Calculated properties

crystal & symmetry & functional & result \\
\hline
monoclinic HfO2 & P21/c & PET-OMat-S (machine-learned potential) & unit cell volume (12 atoms) 140.1 Å³ \\
orthorhombic Zn4In2AsPTe4 & Pmm2 & r2SCAN+rVV10 & cell volume V (Z = 1) 331.7 Å³ \\
rhombohedral CdZn3Se2Te2 & R3m & SCAN+rVV10 & cell volume (hexagonal axes) 637.1 Å³; number of formula units Z 3 \\
hexagonal Ni2SeS & P-6m2 & LDA & unit cell volume 53.42 Å³; number of atoms in the cell 4 \\
tetragonal Ta6Ni7Ga6 & P-4m2 & PBE & unit cell volume 291.3 Å³; number of atoms in the cell 19 \\
cubic LuTmIn2 & Fm-3m & PBE & unit cell volume 421.2 Å³; number of atoms in the cell 16 \\
BaAs2 & Pc & r2SCAN+rVV10 & cell volume 529.7 Å³; number of atoms in the cell 18 \\
trigonal CdAs2O6 & P-31m & PBE & unit cell volume 104.9 Å³; number of formula units Z 1 \\
monoclinic Nb3VC2Si2 & Pm & HSE06 & conventional cell volume (8 atoms) 105.3 Å³ \\
cubic LiCoGa2 & Fm-3m & PBEsol & unit cell volume (16 atoms) 197.3 Å³ \\
AuS2I & C2221 & HSE06+D3 & unit cell volume 473.9 Å³; number of atoms in the cell 16; volume per atom 29.62 Å³ \\
rhombohedral TiGaBr6 & R-3 & PET-OMat-S (machine-learned potential) & volume of the unit cell (hexagonal axes) 678.7 Å³; number of atoms in the cell 24 \\